DFT results

Ti2NiAl3 in Pmm2 by GGA-PBEsol -> cell volume (12 atoms) 174.5 Å³, volume per atom 14.54 Å³
Mo<sub>2</sub>FeB<sub>2</sub> in Immm, no. 71 by r²SCAN -> unit cell volume (10 atoms) 103.6 Å³, volume per atom 10.36 Å³
modified spinel Co<sub>2</sub>SiO<sub>4</sub> by HSE -> cell volume 552.2 Å³, number of atoms in the cell 56
GaTa<sub>4</sub>Se<sub>8</sub> in F-43m, no. 216 by r²SCAN -> unit cell volume (Z = 4) 1138 Å³, volume per atom 21.89 Å³
Na<sub>2</sub>Ga<sub>2</sub>GeS<sub>6</sub> in Fdd2, no. 43 by HSE -> unit cell volume (88 atoms) 2124 Å³, volume per atom 24.14 Å³
rock-salt HgO in Fm-3m, no. 225 by r2SCAN+D3(BJ) (remark: doubtful: two programs disagree under rev-vdW-DF2) -> cell volume (8 atoms) 114.6 Å³
Cs<sub>2</sub>NaMnF<sub>6</sub> in C2/m, no. 12 by PBE+U -> volume of the unit cell (Z = 4) 731.2 Å³
AuZn<sub>3</sub> in R-3m, no. 166 by PET-OMat-S (machine-learned potential) -> volume of the conventional unit cell (hexagonal axes) 191.8 Å³, number of atoms in the cell 12
BaPtGeO<sub>6</sub> in P312, no. 149 by r²SCAN -> unit cell volume 132.0 Å³, number of formula units Z 1, volume per atom 14.67 Å³
Mg<sub>3</sub>ZnSeTe<sub>3</sub> in P3m1, no. 156 by PET-OMat-S (machine-learned potential) -> unit cell volume 250.6 Å³, number of formula units Z 1
VSnS<sub>4</sub> in C2/m, no. 12 by rVV10 -> volume of the unit cell (12 atoms) 250.9 Å³, volume per atom 20.91 Å³
NaLaZr2O6 in Imm2 by GGA-PBEsol -> cell volume 266.9 Å³, number of atoms in the cell 20, volume per atom 13.34 Å³
PtPdCo<sub>3</sub> in Imm2, no. 44 by MACE-MPA-0 (machine-learned potential) -> volume of the unit cell (10 atoms) 130.5 Å³
CsNbS<sub>2</sub> in P-6m2, no. 187 by GGA-PBEsol -> volume of the unit cell 86.44 Å³, number of formula units Z 1, volume per atom 21.61 Å³
SrAg2GeS4 in I222 by HSE -> unit cell volume (Z = 2) 365.8 Å³
cubic Ag<sub>2</sub>O by GGA-PBEsol -> cell volume 104.1 Å³, number of formula units Z 2
MoCuO4 in Cmmm by HSE -> unit cell volume (12 atoms) 141.5 Å³, volume per atom 11.79 Å³
C49 TiSi<sub>2</sub> by GGA-PBE -> unit cell volume 172.7 Å³, number of atoms in the cell 12
Ba<sub>2</sub>CaWO<sub>6</sub> in I4/m, no. 87 by LDA -> unit cell volume (20 atoms) 282.8 Å³
InGaAlP<sub>3</sub> in Cm, no. 8 by GGA-PBE -> unit-cell volume (12 atoms) 270.5 Å³
LuOBr in P4/nmm, no. 129 by r2SCAN+D3(BJ) -> conventional cell volume 116.8 Å³, number of atoms in the cell 6
Cd<sub>2</sub>ZnSTe<sub>2</sub> in I-4m2, no. 119 by PET-OMAD-S+D3(BJ) (machine-learned potential) -> unit cell volume (Z = 2) 333.7 Å³, volume per atom 27.81 Å³
CaCl2-type CaBr2 in Pnnm by LDA -> unit cell volume 181.5 Å³, number of atoms in the cell 6
ReGaAl in I4mm, no. 107 by r²SCAN -> unit cell volume (6 atoms) 86.34 Å³
tetragonal TmNi2P2 (thulium nickel phosphide) in I4/mmm by PBEsol+U -> unit-cell volume (10 atoms) 136.8 Å³
CsWF<sub>6</sub> in P-1, no. 2 by r2SCAN+U -> volume of the unit cell 144.4 Å³, number of atoms in the cell 8
Nd(HSeO<sub>3</sub>)(SeO<sub>3</sub>)·2H<sub>2</sub>O in P2<sub>1</sub>2<sub>1</sub>2<sub>1</sub>, no. 19 by r2SCAN+rVV10 -> cell volume V 764.2 Å³, number of formula units Z 4
YScO3 in R-3c by GGA-PBEsol -> unit cell volume (hexagonal axes) 367.5 Å³, number of atoms in the cell 30, volume per atom 12.25 Å³
CaSi<sub>4</sub>O<sub>9</sub> in P2<sub>1</sub>/c, no. 14 by r²SCAN -> unit-cell volume (56 atoms) 788.5 Å³
BaAuSi<sub>3</sub> in I4mm, no. 107 by GGA-PBEsol -> conventional cell volume 199.8 Å³, number of atoms in the cell 10, volume per atom 19.98 Å³
Cd<sub>3</sub>Hg<sub>2</sub>Se<sub>5</sub> in R3m, no. 160 by GGA-PBEsol -> cell volume (hexagonal axes) 852.5 Å³, number of formula units Z 3
InGa2AlN2As2 in Pm by PET-MAD-S 1.6 (machine-learned potential) -> conventional cell volume (8 atoms) 139.0 Å³